Computed values

a (10-10)-oriented K2GeF6 surface (No. 164) (top layer K, then F, from the bulk band edges) was studied in r2SCAN, where its surface EA equals 0.57 eV.
Within HSE06, a (001)-oriented distorted infinite-layer CaFeO2 surface (top layer Ca, then 2 O, from the bulk band edges) is found to have a surface EA of -0.24 eV.
a (100)-oriented C10H8CoN8O2 surface (No. 2) (top layer a half layer of O2H2, then a half layer of H, CNH2 (out of C2N2H2), a half layer of C, H, CN (out of C2N2H2), a half layer of H, H, a half layer of O2H2 and N, from the bulk band edges) was studied in HSE06, where its surface EA equals 3.50 eV.
Within HSE06, the (103) surface of Sr2Cu3O4Br2 (I4/mmm) (ending in half a plane of Cu over O2Br, from the bulk band edges) is found to have a surface EA of 3.11 eV.
Within HSE12s, a (11-20)-oriented NaRhS2 surface (No. 164) (film thickness 9.0 Å) is found to have a surface EA of 4.11 eV.
a (10-10)-oriented InGaO3 II surface (top layer GaO2, then In2O2, from the bulk band edges) was studied in HSE06, where its surface EA equals 4.02 eV.
Within HSE06, a (011)-oriented β-Cu2V2O7 surface (top layer O, then O and 3 O, from the bulk band edges) is found to have a surface EA of 5.43 eV.
Within HSE06, a (110)-oriented BaHfSe3 surface (No. 63) (film thickness 10.0 Å) is found to have a surface EA of 3.45 eV.
a (001)-oriented Ti3TaO8 surface (No. 3) (top layer 2 O, then Ti and Ta, from the bulk band edges) was studied in r2SCAN, where its surface EA equals 4.10 eV.
The (100) surface of In4AlP4As (I-4m2) (8.3 Å film) was studied in HSE06, where its surface EA equals 3.80 eV.
Within HSE06, a (001)-oriented Ba3Ga4O9 surface (No. 2) (top layer Ga, then 3 O, Ba and BaGaO, from the bulk band edges) is found to have a surface EA of 1.78 eV.
Within r2SCAN, the (110) surface of Li2MgBr4 (Cmmm) (ending in half a plane of Li over 2 Br, from the bulk band edges) is found to have a surface EA of 1.02 eV.